Calculations on orthorhombic CsTbCdSe3 [Cmcm, orthorhombic] with PBE0 yield a volume of the conventional unit cell (Z = 4) of 777.8 Å³.
With PBEsol, we obtain for cubic MoMn2Ga [Fm-3m, cubic] a conventional cell volume of 197.6 Å³ and a number of formula units Z of 4.
With r2SCAN, we obtain for tetragonal lithium orthothiostannate (Li4SnS4) [I41, tetragonal] a unit-cell volume (Z = 4) of 736.9 Å³.
With r2SCAN, we obtain for Ca2Ni3As4 [P4mm] a unit cell volume (Z = 1) of 158.2 Å³.
Calculations on SrLaZn2Ga2 [P-3m1] with PBEsol yield a unit cell volume (Z = 1) of 139.6 Å³.
Calculations on trigonal Ga3BN3P [P3m1, trigonal] with r2SCAN yield a unit-cell volume (8 atoms) of 92.66 Å³ and a volume per atom of 11.58 Å³.
With PET-OMAD-S (machine-learned potential), we obtain for tetragonal In2SeI4 [I4/mmm, tetragonal] a volume of the conventional unit cell (14 atoms) of 523.0 Å³ and a volume per atom of 37.36 Å³.
Calculations on tetragonal LaEr2In3 [P4/mmm, tetragonal] with PBEsol yield a unit cell volume of 161.9 Å³ and a number of formula units Z of 1.